Calculated properties

Crystal	Space group	System	Functional	Electronic heat capacity coefficient γ [mJ/(mol K²)]
La3CoGa3Ge2 (10-10) surface	P-62m, No. 189	slab thickness = 6.2 Å	PBEsol+DMFT	20.052
SrRuPF	P4/nmm	-	PBEsol+DMFT	3.328